First-principles data

[the study of a defect in HSE06 (with r²SCAN's lattice and size correction)] monoclinic ZnBe2Se3 (space group No. 9), point defect Ru_Zn: donor level below the CBM (HSE06) = 2.66 eV, E_A − E_VBM of the defect (HSE06) = 1.86 eV, deepest defect energy level above the VBM or below the CBM, whichever is closer (DFT-HSE06) = 1.66 eV